DFT results

| compound | space group | method | unit cell volume (Z = 4) [Å³] |
|---|---|---|---|
| tetragonal Pb2OSe | I-42d, tetragonal | DFT-r2SCAN | 466.9 |